Calculated properties

- orthorhombic Sc₂HfFe (Pnma): DFT (r2SCAN) calculated fundamental gap including spin–orbit effects 0.00 eV
- tetragonal RhIr₃ (I4/mmm): DFT (r2SCAN) calculated fundamental gap including spin–orbit effects 0.00 eV
- tetragonal VPd₁₅Bi₄ (P4/mmm): DFT (r2SCAN) calculated fundamental gap including spin–orbit effects 0.00 eV
- monoclinic Y₄Te₂SeS (P2/m): hybrid DFT (HSE06) calculated fundamental gap including spin–orbit effects 0.00 eV